Calculated properties

HfMgS6Sc2 (R3), free carriers (electrons) by HSE06 with spin–orbit coupling => Seebeck coefficient at 300 K (doping 1e+18 per cm³) -631 μV/K, Seebeck coefficient at 300 K (doping 1e+19 per cm³) -433 μV/K, Seebeck coefficient at 300 K (doping 1e+20 per cm³) -242 μV/K, Seebeck coefficient at 300 K (doping 1e+21 per cm³) -94 μV/K
Cu4HfS4 (I-42m), electrons by HSE06 with spin–orbit coupling => Seebeck coefficient at 300 K (doping 1e+18 per cm³) -510 μV/K, Seebeck coefficient at 300 K (doping 1e+19 per cm³) -314 μV/K, Seebeck coefficient at 300 K (doping 1e+20 per cm³) -138 μV/K, Seebeck coefficient at 300 K (doping 1e+21 per cm³) -40 μV/K
Cu3Se2Tl (C2/m), hole carriers by HSE06 with spin–orbit coupling => Seebeck coefficient at 300 K (doping 1e+18 per cm³) 517 μV/K, Seebeck coefficient at 300 K (doping 1e+19 per cm³) 322 μV/K, Seebeck coefficient at 300 K (doping 1e+20 per cm³) 143 μV/K, Seebeck coefficient at 300 K (doping 1e+21 per cm³) 28 μV/K
La2OTe2 (Ibam), hole carriers by r²SCAN with spin–orbit coupling (remark: The undoped crystal's own electrons and holes change the coefficient by 10 μV/K or more up to 10¹⁸ per cm³ at 600 K and up to 10¹⁹ at 900 K, and the second set's often at heavier doping and lower temperature too. Those values, of which some even have their sign reversed, hang on the gap, and on giving electrons and holes the same relaxation time. r2SCAN usually makes a gap too narrow. HSE06 gives these bands a gap of 0.59 eV) => Seebeck coefficient at 300 K (doping 1e+18 per cm³) 398 μV/K, Seebeck coefficient at 300 K (doping 1e+19 per cm³) 209 μV/K, Seebeck coefficient at 300 K (doping 1e+20 per cm³) 71 μV/K, Seebeck coefficient at 300 K (doping 1e+21 per cm³) 29 μV/K
β-MoSi2 (P6222), holes by HSE06 with spin–orbit coupling => Seebeck coefficient at 300 K (doping 1e+18 per cm³) 497 μV/K, Seebeck coefficient at 300 K (doping 1e+19 per cm³) 302 μV/K, Seebeck coefficient at 300 K (doping 1e+20 per cm³) 127 μV/K, Seebeck coefficient at 300 K (doping 1e+21 per cm³) 36 μV/K
BaYAuTeSe2 (Cmcm), electrons by HSE06 with spin–orbit coupling => Seebeck coefficient at 300 K (doping 1e+18 per cm³) -519 μV/K, Seebeck coefficient at 300 K (doping 1e+19 per cm³) -322 μV/K, Seebeck coefficient at 300 K (doping 1e+20 per cm³) -137 μV/K, Seebeck coefficient at 300 K (doping 1e+21 per cm³) -31 μV/K
Mg8ZnN6 (P63/mcm), electrons by HSE06 with spin–orbit coupling => Seebeck coefficient at 300 K (doping 1e+18 per cm³) -289 μV/K, Seebeck coefficient at 300 K (doping 1e+19 per cm³) -117 μV/K, Seebeck coefficient at 300 K (doping 1e+20 per cm³) -30 μV/K
rhombohedral AgBiSe2 (R-3m), holes by HSE06 with spin–orbit coupling => Seebeck coefficient at 300 K (doping 1e+18 per cm³) 554 μV/K, Seebeck coefficient at 300 K (doping 1e+19 per cm³) 359 μV/K, Seebeck coefficient at 300 K (doping 1e+20 per cm³) 187 μV/K, Seebeck coefficient at 300 K (doping 1e+21 per cm³) 67 μV/K
hexagonal antiperovskite Ba3NSb, hole carriers by HSE06 with spin–orbit coupling => Seebeck coefficient at 300 K (doping 1e+18 per cm³) 337 μV/K, Seebeck coefficient at 300 K (doping 1e+19 per cm³) 166 μV/K, Seebeck coefficient at 300 K (doping 1e+20 per cm³) 68 μV/K, Seebeck coefficient at 300 K (doping 1e+21 per cm³) 35 μV/K